Calculated properties

monoclinic LiGaCl₄ (space group P2₁/c, #14) by DFT-r2SCAN -> 44 component of the elastic stiffness tensor in Voigt notation 6.2 GPa, 55 component of the elastic stiffness tensor in Voigt notation 8.0 GPa, 66 component of the elastic stiffness tensor in Voigt notation 5.3 GPa, 15 component of the elastic stiffness tensor in Voigt notation 2.0 GPa, 25 component of the elastic stiffness tensor in Voigt notation -0.9 GPa, 35 component of the elastic stiffness tensor in Voigt notation -0.1 GPa